Computed values

Q: What does BEEF-vdW give for SrMgZnF6 in No. 149?
A: The cell volume is 133.2 Å³, the number of atoms in the cell is 9 and the volume per atom is 14.80 Å³.

Task: estimate the r2SCAN+rVV10 result for cubic cadmium indium sulfide.
Answer: cell volume (56 atoms) 1286 Å³

Task: estimate the r2SCAN result for chalcopyrite MgSnSb2.
Answer: cell volume 556.4 Å³ and number of atoms in the cell 16

Task: estimate the PBEsol result for L21 ScNi2Al.
Answer: cell volume (Z = 4) 213.9 Å³

Task: estimate the r2SCAN result for W2TaN3 in No. 187.
Answer: cell volume 62.62 Å³ and number of atoms in the cell 6

Q: What does rigid-ion Morse (force field) give for Zr3GeO8 in No. 121?
A: The cell volume is 265.9 Å³, the number of atoms in the cell is 24 and the volume per atom is 11.08 Å³.

Q: What does PBEsol give for InAl2N2As in No. 156?
A: The cell volume (12 atoms) is 179.0 Å³.

Q: What does r2SCAN give for Sr15AcBiCr15O64 in No. 1?
A: The cell volume (Z = 1) is 1348 Å³.

Task: estimate the HSE06+D3(BJ) result for InAlO3 in C2/m.
Answer: cell volume 224.9 Å³ and number of atoms in the cell 20

Task: estimate the PBE result for LiPd in No. 187.
Answer: cell volume (Z = 1) 28.22 Å³ and volume per atom 14.11 Å³

Q: What does SevenNet-l3i5 (machine-learned potential) give for NbPd2 in No. 71?
A: The cell volume (Z = 2) is 96.33 Å³.

Task: estimate the r2SCAN result for BaSeS in Cc.
Answer: cell volume 382.2 Å³ and number of formula units Z 4

Task: estimate the r2SCAN+D4 result for Ti3P2SI in No. 156.
Answer: cell volume 132.4 Å³ and number of atoms in the cell 7

Task: estimate the PET-OMAD-S (machine-learned potential) result for Au4Pb4BiSb3 in No. 215.
Answer: cell volume (12 atoms) 325.6 Å³ and volume per atom 27.13 Å³

Q: What does r2SCAN give for orthorhombic sodium tantalate in No. 62?
A: The cell volume is 234.0 Å³ and the number of atoms in the cell is 20.

Q: What does HSE06 give for In4NAs2Bi in No. 82?
A: The cell volume is 423.6 Å³ and the number of formula units Z is 2.

Q: What does HSE06 give for PtTe in No. 194?
A: The cell volume is 86.25 Å³ and the number of formula units Z is 2.

Task: estimate the rev-vdW-DF2 result for SbB7N8 in No. 38.
Answer: cell volume 323.0 Å³, number of atoms in the cell 32 and volume per atom 10.09 Å³

Task: estimate the PBEsol result for CsO3Cl in Pnma.
Answer: cell volume (Z = 4) 441.1 Å³

Task: estimate the r2SCAN+rVV10 result for bismuth monotelluride (BiTe) in No. 166.
Answer: cell volume (hexagonal axes, Z = 6) 397.4 Å³

Task: estimate the r2SCAN+rVV10 result for NaBaSr3Ta3O12 in R-3m.
Answer: cell volume (hexagonal axes, Z = 3) 808.0 Å³

Q: What does r2SCAN give for tetragonal strontium hafnate in No. 140?
A: The cell volume (Z = 4) is 271.7 Å³ and the volume per atom is 13.59 Å³.

Q: What does PBEsol give for Ca3Y3AsP2S3 in No. 8?
A: The cell volume is 546.5 Å³ and the number of atoms in the cell is 24.

Q: What does PET-OMat-S (machine-learned potential) give for FeCo2Pt5Ni2 in P2/m?
A: The cell volume is 133.0 Å³ and the number of atoms in the cell is 10.